r²SCAN+D4 run on AlSiS (space group R-3m), orbitals: Al S Si finished: Si p contribution to the monolayer valence band maximum = 95 %, Al s-orbital character of the CBM in the freestanding monolayer = 2 %, monolayer CBM Al(p) fraction = 53 %, S s-orbital character of the CBM in the freestanding monolayer = 7 %, monolayer CBM S(p) fraction = 9 %, Si s-orbital character of the CBM in the freestanding monolayer = 11 %